Computed values

Within r²SCAN, LuAlWO6 [P312] is found to have a unit cell volume (9 atoms) of 102.7 Å³.